Ni2PtSi4 (11-20) surface (R-3m, no. 166), 9.2 Å film by PET-OMat-S (machine-learned potential) → γ_surf 1.39 J/m²
Sc5ZrAu4 (P4/mmm), (101) surface, 9.8 Å film by PBEsol → γ_surf 1.62 J/m²
Cr2Na2O7 (010) surface (P-1, no. 2), no spin by r2SCAN → γ_surf 0.22 J/m²
Ag2La3Zn (101) surface (P4/mmm, no. 123), 10.6 Å film by HSE06 (remark: doubtful: it includes the strain energy of another functional's geometry) → γ_surf 1.05 J/m²
C2O6SrZn (01-12) surface (R-3, no. 148), terminated by half a layer of O, with C, O, half a layer of O and SrZn beneath by r2SCAN → γ_surf 0.60 J/m²
As2CaPbZn (10-17) surface (R3m, no. 160) by r²SCAN+rVV10 → γ_surf 0.62 J/m²
NaLiTe (Pnma), (010) surface, 11.4 Å film by PET-MAD-S 1.6 (machine-learned potential) → γ_surf 0.44 J/m²
Ba2NbWN5 (Cmc21), (010) surface, ending in half a plane of N over N and W by r2SCAN → γ_surf 0.83 J/m²